Li5MoO5 (#12) by r²SCAN+U → hole mass along the b-axis 3.9 mₑ, hole effective mass at 12° from [10−1] 34 mₑ
Ba2ZnPuS5 (#36) by r²SCAN+rVV10 → hole mass along the b-axis 2.0 mₑ, hole effective mass along a 4.4 mₑ, m*h,∥c 6.3 mₑ
Y3Mg2Sb3O14 (R-3m) by r2SCAN → effective mass of holes in the a–b plane 4.3 mₑ, m*h,∥c 1.0 mₑ
K2CdPb (Cmcm) by r2SCAN → hole effective mass along a 0.35 mₑ, m*h,∥c 0.81 mₑ, hole mass along the b-axis 2.3 mₑ
KSrCrO4 (Pnma) by r²SCAN+U → hole mass along the b-axis 2.3 mₑ, m*h,∥c 4.1 mₑ, hole effective mass along a 8.0 mₑ
K3Sc(BO3)2 (#164) by r2SCAN → effective mass of holes in the a–b plane 1.2 mₑ
In2Te2S (#12) by r²SCAN+rVV10 → hole mass along the b-axis 0.31 mₑ, effective mass of holes at 7° to the a-axis 1.9 mₑ, mh at 7° to the (001) plane normal 9.2 mₑ
C12H16Cu3N16O2 (#12) by r²SCAN+rVV10 → hole effective mass along a 14 mₑ, hole mass along the b-axis 43 mₑ
Rb2TlInO4 (#10) by r2SCAN → hole effective mass at 18° from [10−1] 1.1 mₑ, hole mass along the b-axis 2.9 mₑ, hole effective mass at 10° from [101] 4.3 mₑ
LaTaN3 (#12) by r2SCAN → m*h,∥c 0.42 mₑ, hole mass along the b-axis 2.4 mₑ, hole effective mass along a* 5.8 mₑ
Ba2CeMnS5 (#36) by r²SCAN+rVV10 → m*h,∥c 1.5 mₑ, hole effective mass along a 4.1 mₑ
Ca3Sn2S7 (Ima2) by r²SCAN+rVV10 → hole effective mass along a 1.9 mₑ, hole mass along the b-axis 4.2 mₑ, m*h,∥c 5.3 mₑ
K3LaTb2Se6 (#12) by r²SCAN+rVV10 → hole effective mass along a 0.60 mₑ, hole mass along the b-axis 0.61 mₑ, hole effective mass perpendicular to the ab plane 3.0 mₑ
LaAuTe2 (#57) by r²SCAN+rVV10 → hole mass along the b-axis 0.45 mₑ, hole effective mass along a 0.73 mₑ, m*h,∥c 1.7 mₑ
C18H13BrS (#2) by r²SCAN+rVV10 → effective mass of holes at 3° to the a-axis 2.9 mₑ, hole effective mass at 15° from [01−1] 19 mₑ
Ba4MnPu3O12 (#42) by r2SCAN → hole effective mass along a 2.0 mₑ
Rb3Ge2Cl7 (#139) by r²SCAN+rVV10 → effective mass of holes in the a–b plane 0.12 mₑ
Li3CmI6 (#5) by r²SCAN+rVV10 → hole effective mass mh* at 9° from the (100) normal 1.1 mₑ, valence-band hole effective mass at an angle of 9° to c 1.4 mₑ, hole mass along the b-axis 1.5 mₑ
C10H6Cl6HgN2 (#117) by r²SCAN+rVV10 → effective mass of holes in the a–b plane 47 mₑ, m*h,∥c 1.7 mₑ
C12H13ClN2OS (#2) by r²SCAN+rVV10 → effective mass of holes at 2° to the a-axis 16 mₑ
Al5Sb3Se3 (#25) by r²SCAN+rVV10 → hole effective mass along a 0.12 mₑ, m*h,∥c 0.61 mₑ
Na2Pb2US6 (#12) by r²SCAN+rVV10 → hole mass along the b-axis 0.54 mₑ, hole effective mass mh* at 9° from the (100) normal 0.74 mₑ, valence-band hole effective mass at an angle of 9° to c 5.2 mₑ
RbCuMgTe2 (#67) by r²SCAN+rVV10 → hole mass along the b-axis 1.5 mₑ, hole effective mass along a 1.9 mₑ, m*h,∥c 1.9 mₑ
Ba2SrFe2O6 (#139) by r²SCAN+U → effective mass of holes in the a–b plane 0.85 mₑ
AcGaTiO5 (#15) by r2SCAN → hole effective mass at 7° from [101] 1.7 mₑ, hole effective mass at 2° from [10−1] 3.8 mₑ, hole mass along the b-axis 7.0 mₑ
disodium disilicate (Na2Si2O5) (#14) by r2SCAN → valence-band hole effective mass at an angle of 5° to c 6.8 mₑ, hole mass along the b-axis 9.1 mₑ, hole effective mass mh* at 5° from the (100) normal 48 mₑ
Ba3Ca2Ge2N6 (#15) by r2SCAN → hole effective mass at 20° from [10−1] 1.4 mₑ, hole effective mass at 4° from [101] 1.8 mₑ, hole mass along the b-axis 8.0 mₑ
Rb2LaPrO4 (#10) by r2SCAN → effective mass of holes at 3° to the a-axis 1.1 mₑ, hole mass along the b-axis 1.8 mₑ, mh at 3° to the (001) plane normal 3.7 mₑ
RbGdCdSe3 (Cmcm) by r²SCAN+rVV10 → hole effective mass along a 0.60 mₑ, hole mass along the b-axis 1.6 mₑ, m*h,∥c 2.7 mₑ
CuMg2InS4 (#121) by r2SCAN → effective mass of holes in the a–b plane 1.8 mₑ, m*h,∥c 4.2 mₑ
nitryl fluoride (NO2F) (#14) by r²SCAN+rVV10 → effective mass of holes at 3° to the a-axis 7.6 mₑ, hole mass along the b-axis 8.4 mₑ
Li4O(CO3) (Cm) by r2SCAN → m*h,∥c 0.97 mₑ